Simulation summary

crystal  symmetry  method  result
Mg₂HfB₆ (magnesium hafnium boride)  P6/mmm  r²SCAN  unit cell volume 174.6 Å³; number of atoms in the cell 18
Mn₅Te₆ (manganese telluride)  R3̄  PET-OMat-S (machine-learned potential)  unit cell volume (hexagonal axes) 787.7 Å³; number of formula units Z 3
NaNbO3  R3m  r²SCAN  unit cell volume (hexagonal axes, 15 atoms) 186.8 Å³; volume per atom 12.45 Å³
RbInSe (rubidium indium selenide)  Cmcm  PBE  unit cell volume (12 atoms) 404.3 Å³